Li4Ca2MgSi2N6 in C2/m; r2SCAN meta-GGA; static ε_r 17.8
BaYNi2P2 in P-3m1; r2SCAN meta-GGA; mean atomic volume 19.3 Å3/atom